DFT results

Q: What does LDA give for filled skutterudite CeFe4P12?
A: The unit cell volume (Z = 2) is 449.1 Å³.

Task: estimate the LDA result for Co2MoVP4 [P-6m2].
Answer: unit cell volume (8 atoms) 98.85 Å³

Q: What does PBE+U give for Li2ZnOSe [P4/mmm]?
A: The unit cell volume (Z = 1) is 64.62 Å³.

Q: What does SevenNet-l3i5 (machine-learned potential) give for K2NiF4-type Ca2SiO4?
A: The unit cell volume is 152.8 Å³, the number of atoms in the cell is 14 and the volume per atom is 10.91 Å³.

Q: What does MACE-MPA-0 (machine-learned potential) give for NbMn4Al [F-43m]?
A: The unit cell volume is 305.1 Å³, the number of atoms in the cell is 24 and the volume per atom is 12.71 Å³.

Task: estimate the PBEsol result for Ba2Ag6In [P-3m1].
Answer: unit cell volume 213.8 Å³, number of formula units Z 1 and volume per atom 23.75 Å³

Task: estimate the PET-OMAD-S (machine-learned potential) result for LaSc6GaN8 [C2/m].
Answer: unit cell volume (Z = 2) 380.4 Å³

Q: What does r²SCAN give for SrCu2As2 [I4/mmm]?
A: The unit cell volume (10 atoms) is 189.5 Å³.

Q: What does PBEsol give for BiP [C2/m]?
A: The unit cell volume is 224.0 Å³ and the number of atoms in the cell is 8.

Q: What does PBEsol give for FrPdS2 [Cmcm]?
A: The unit cell volume is 580.8 Å³ and the number of formula units Z is 4.

Q: What does PET-OMat-S (machine-learned potential) give for GaAl3PSbAs2 [Amm2]?
A: The unit cell volume is 389.8 Å³ and the number of formula units Z is 2.

Task: estimate the r²SCAN result for FrHg2 [Imma].
Answer: unit cell volume (12 atoms) 484.2 Å³